Q: What does r2SCAN+rVV10 with HSE06 band edges give for a Ti2AlN(0001) [P6_3/mmc] contact to MgSc2S4(100) [Fd-3m] (remark: this method failed a lab check: a barrier's change between two metals on one substrate)?
A: The hole Schottky barrier is 2.35 eV.